{"formula": "NaLiV2Se4", "sg": "C2/m", "xc": "MACE-MPA-0 (machine-learned potential)", "cell volume V [Å³]": 309.7, "number of formula units Z": 2}
{"formula": "CaMgO2", "sg": "C2/m", "xc": "r2SCAN+rVV10", "cell volume (64 atoms) [Å³]": 736.0}
{"formula": "HB3O5", "sg": "P2_1", "xc": "r²SCAN", "unit cell volume (Z = 4) [Å³]": 257.0}
{"formula": "Ge4SSeTe2", "sg": "Pm", "xc": "rev-vdW-DF2", "unit cell volume [Å³]": 201.4, "number of formula units Z": 1}
{"formula": "HfSi2", "sg": "Fm-3m", "xc": "GGA-PBEsol", "unit cell volume [Å³]": 237.0, "number of formula units Z": 4, "volume per atom [Å³]": 19.75}
{"formula": "S8O", "sg": "Pca2_1", "xc": "r2SCAN+rVV10", "volume of the conventional unit cell [Å³]": 834.8, "number of formula units Z": 4, "volume per atom [Å³]": 23.19}
{"formula": "AuS2I", "sg": "C2221", "xc": "rev-vdW-DF2", "unit cell volume (16 atoms) [Å³]": 459.8}
{"formula": "Tl2CdSnTe4", "sg": "I-42m", "xc": "r2SCAN+rVV10", "conventional cell volume (Z = 2) [Å³]": 525.1, "volume per atom [Å³]": 32.82}
{"formula": "Au3Rh", "sg": "Pm-3m", "xc": "PET-OMat-S (machine-learned potential)", "unit-cell volume (4 atoms) [Å³]": 67.67}
{"formula": "Y2BrCl5", "sg": "Amm2", "xc": "r2SCAN+rVV10", "cell volume [Å³]": 498.4, "number of formula units Z": 2}
{"formula": "CdGa2Ge2Te2Cl2", "sg": "P-3m1", "xc": "r2SCAN+D4", "unit cell volume [Å³]": 243.9, "number of atoms in the cell": 9}
{"formula": "LiSeAsS", "sg": "Cm", "xc": "PET-OMat-S+D3(BJ) (machine-learned potential)", "conventional cell volume (8 atoms) [Å³]": 154.3}
{"formula": "LiYPtPb", "sg": "F-43m", "xc": "vdW-DF-cx", "unit-cell volume (16 atoms) [Å³]": 312.4, "volume per atom [Å³]": 19.52}
{"formula": "CuMnOF2", "sg": "C2", "xc": "r2SCAN+rVV10", "volume of the unit cell (20 atoms) [Å³]": 247.0, "volume per atom [Å³]": 12.35}
{"formula": "Sc2BeC2", "sg": "I4/mmm", "xc": "r2SCAN+rVV10", "unit cell volume [Å³]": 126.2, "number of atoms in the cell": 10}
{"formula": "CaAgAsO4", "sg": "I-4", "xc": "r²SCAN", "conventional cell volume (Z = 2) [Å³]": 248.4, "volume per atom [Å³]": 17.74}
{"formula": "RuCu2Al", "sg": "F-43m", "xc": "r²SCAN", "volume of the conventional unit cell [Å³]": 200.8, "number of formula units Z": 4}
{"formula": "Pb31BiSe32", "sg": "Pm-3m", "xc": "r2SCAN+rVV10", "cell volume V [Å³]": 1856, "number of formula units Z": 1}
{"formula": "NbB3O6", "sg": "Pm", "xc": "r²SCAN", "cell volume V (20 atoms) [Å³]": 253.8}
{"formula": "Fe3Co2Ni", "sg": "P4/mmm", "xc": "MEAM (force field)", "cell volume [Å³]": 69.66, "number of atoms in the cell": 6}
{"formula": "RbBF4", "sg": "Cmcm", "xc": "r²SCAN", "volume of the unit cell [Å³]": 432.7, "number of formula units Z": 4, "volume per atom [Å³]": 18.03}
{"formula": "Cu4Al6P16S", "sg": "Fd-3m", "xc": "r2SCAN+rVV10", "unit-cell volume [Å³]": 4018, "number of atoms in the cell": 216}
{"formula": "LaYSc2O6", "sg": "P-3m1", "xc": "r²SCAN", "cell volume V [Å³]": 143.3, "number of atoms in the cell": 10, "volume per atom [Å³]": 14.33}
{"formula": "VPtS2Se2", "sg": "C2/m", "xc": "PBE+D3(BJ)", "cell volume V [Å³]": 225.5, "number of atoms in the cell": 12}